Computed values

Calculations on tetragonal MgZn₃Te₄ [I4̄2m] (light: 520, lifetime: 1, gap: HSE06, bands: semilocal) with AMSET (on r2SCAN's bands) yield an electron mobility μn in the solar cell of 440.7 cm2/V·s and a hole mobility in the cell of 53.5 cm2/V·s.